## Mg2ScAu2Ga2 (R-3m)
PET-OMat-S (machine-learned potential) results
unit-cell volume (hexagonal axes, Z = 3): 399.6 Å³

## Ca3NbN3 (No. 63)
DFT-PBEsol results
unit-cell volume (Z = 4): 467.9 Å³

## Hf3NbN4 (No. 187)
r2SCAN-L results
unit-cell volume (Z = 1): 90.94 Å³

## Ca2TiPbO6 (No. 225)
DFT-PBEsol results
unit-cell volume (Z = 4): 518.4 Å³

## Cu3Sn (No. 194)
DFT-r2SCAN results
unit-cell volume: 112.8 Å³
number of atoms in the cell: 8
volume per atom: 14.11 Å³

## YAgCr2O8 (No. 82)
DFT-r2SCAN results
unit-cell volume: 288.0 Å³
number of formula units Z: 2

## PbGeSi6 (No. 8)
MACE-MPA-0 (machine-learned potential) results
unit-cell volume (Z = 2): 366.1 Å³

## NaLiAgAs (No. 216)
PET-MAD-S 1.6 (machine-learned potential) results
unit-cell volume: 282.5 Å³
number of formula units Z: 4

## Ni5GeSn (No. 123)
AM05 results
unit-cell volume: 89.60 Å³
number of atoms in the cell: 7
volume per atom: 12.80 Å³

## Hf8Ti15OsO48 (P1)
DFT-r2SCAN results
unit-cell volume (Z = 1): 828.0 Å³
volume per atom: 11.50 Å³

## Cr2Ni9Zn (No. 123)
DFT-r2SCAN results
unit-cell volume: 131.6 Å³
number of atoms in the cell: 12

## Cs2NaNi2PtRhTe6 (No. 12)
r2SCAN+rVV10 results
unit-cell volume: 758.2 Å³
number of formula units Z: 2

## RbAg2SbS4 (No. 154)
AM05 results
unit-cell volume: 635.0 Å³
number of formula units Z: 3

## InSbS2 (C2/m)
DFT (LDA) results
unit-cell volume (Z = 4): 409.8 Å³
volume per atom: 25.61 Å³

## In2GaAsSb2 (No. 44)
DFT-PBE results
unit-cell volume: 383.0 Å³
number of formula units Z: 2
volume per atom: 31.91 Å³

## In2AlN3 (No. 36)
DFT-r2SCAN results
unit-cell volume (Z = 4): 326.2 Å³

## RbKIn2PbSn (Imm2)
r2SCAN+rVV10 results
unit-cell volume (Z = 4): 827.7 Å³

## A15 Nb3Al (No. 223)
DFT-r2SCAN results
unit-cell volume (8 atoms): 139.0 Å³

## Ir3Co (No. 139)
DFT (LDA) results
remark: doubtful
unit-cell volume: 103.1 Å³
number of formula units Z: 2

## TiWN2 (No. 123)
DFT-PBE results
unit-cell volume: 39.98 Å³
number of atoms in the cell: 4

## TlCl (No. 225)
SevenNet-l3i5 (machine-learned potential) results
unit-cell volume (Z = 4): 277.0 Å³
volume per atom: 34.62 Å³

## VFeCoGa (P42/mmc)
DFT-r2SCAN results
unit-cell volume (Z = 2): 92.28 Å³

## Ta5W4Pd (No. 123)
DFT-PBEsol results
unit-cell volume: 165.2 Å³
number of formula units Z: 1

## RhPt2Al3 (No. 123)
DFT-r2SCAN results
unit-cell volume (6 atoms): 84.13 Å³
volume per atom: 14.02 Å³